formula; space group; case; method; mean relative phonon linewidth at 300 K (BTE, machine-learning potential) [%]; wave-like tunneling fraction of κ_L at 300 K from the Boltzmann transport equation with a machine learning potential [%]; fractional four-phonon scattering rate Γ_4/Γ_tot of heat-carrying phonons at 300 K from the Boltzmann transport equation (BTE) using an ML interatomic potential [%]; phonon mean-free-path at a normalised accumulated thermal conductivity of 0.5 at 300 K (Peierls–Boltzmann equation, ML interatomic potential) [nm]
rhombohedral Bi2FeGaO6; R3, #146; temperature: 300; Boltzmann equation in PET-OMat, on a structure that the potential relaxed and DFT didn't; 5.01; 16.30; 11.5; 48.8